When delafossite InAgO2 in #166 is calculated with DFT-PBEsol, the conventional cell volume (hexagonal axes) is 175.9 Å³ and the number of formula units Z is 3.
When Au2 K1 Na5 O2 in #139 is calculated with DFT-PBEsol, the conventional cell volume (20 atoms) is 405.6 Å³.